First-principles data

Within r²SCAN, AlBa2SbO6 in No. 225 is found to have a shear modulus of 103 GPa, an elastic modulus (E) of 256 GPa, a Poisson's ratio ν of 0.24, a mass density of 6.81 g/cc, an incompressibility K of 166 GPa and a universal anisotropy index A^U of 0.92.
C12H24AgI3S6 in No. 12 was studied in r2SCAN+rVV10, where its shear modulus equals 6.8 GPa, its elastic modulus (E) equals 17.1 GPa, its Poisson's ratio ν equals 0.26, its mass density equals 2.55 g/cc, its incompressibility K equals 11.9 GPa and its universal anisotropy index A^U equals 0.81.
the strontium gallium ruthenium oxide Sr6Ga2RuO12 in No. 12 was studied in r²SCAN, where its shear modulus equals 66.6 GPa, its elastic modulus (E) equals 169 GPa, its Poisson's ratio ν equals 0.27, its mass density equals 5.58 g/cc, its incompressibility K equals 123 GPa and its universal anisotropy index A^U equals 0.04.
the lanthanum copper aluminum silicide LaCu2AlSi in No. 129 was studied in r²SCAN, where its shear modulus equals 63.6 GPa, its elastic modulus (E) equals 158 GPa, its Poisson's ratio ν equals 0.24, its mass density equals 6.00 g/cc, its incompressibility K equals 102 GPa and its universal anisotropy index A^U equals 0.40.
BaO2F in No. 8 was studied in r²SCAN, where its shear modulus equals 10.6 GPa, its elastic modulus (E) equals 28.5 GPa, its Poisson's ratio ν equals 0.34, its mass density equals 4.66 g/cc, its incompressibility K equals 26.1 GPa and its universal anisotropy index A^U equals 5.0.
Within r2SCAN+rVV10, the gallium zirconium selenide GaZr4Se8 in No. 166 is found to have a shear modulus of 27.5 GPa, an elastic modulus (E) of 62.4 GPa, a Poisson's ratio ν of 0.14, a mass density of 5.31 g/cc, an incompressibility K of 24.0 GPa and a universal anisotropy index A^U of 1.7.
Within r2SCAN+rVV10, Ba3Se2S in No. 15 is found to have a shear modulus of 24.5 GPa, an elastic modulus (E) of 61.5 GPa, a Poisson's ratio ν of 0.26, a mass density of 4.77 g/cc, an incompressibility K of 42.4 GPa and a universal anisotropy index A^U of 1.1.
the scandium hafnium iron telluride Sc3Hf3FeTe2 in No. 38 was studied in r²SCAN, where its shear modulus equals 51.0 GPa, its elastic modulus (E) equals 129 GPa, its Poisson's ratio ν equals 0.27, its mass density equals 8.52 g/cc, its incompressibility K equals 90.2 GPa and its universal anisotropy index A^U equals 0.45.
Within r²SCAN, Ni8In2P in P4/mmm is found to have a shear modulus of 75.3 GPa, an elastic modulus (E) of 199 GPa, a Poisson's ratio ν of 0.32, a mass density of 8.95 g/cc, an incompressibility K of 182 GPa and a universal anisotropy index A^U of 0.50.
Zr3TeCl7 in No. 156 was studied in r2SCAN+rVV10, where its shear modulus equals 9 GPa and its elastic modulus (E) equals 23 GPa.
Within r²SCAN, Mn4ZnGa in P3m1 is found to have a shear modulus of 44 GPa and an elastic modulus (E) of 113 GPa.
Within r²SCAN, GeV4Te4S4 in F-43m is found to have a shear modulus of 28.5 GPa, an elastic modulus (E) of 69.3 GPa, a Poisson's ratio ν of 0.21, a mass density of 4.86 g/cc, an incompressibility K of 40.4 GPa and a universal anisotropy index A^U of 0.41.